Simulation summary

With r2SCAN meta-GGA, we obtain for alpha-tungsten a unit cell volume (2 atoms) of 31.82 Å³.
With DFT (PBEsol), we obtain for NaPrRuH<sub>6</sub> (space group P4/nmm) a unit cell volume of 190.9 Å³ and a number of atoms in the cell of 18.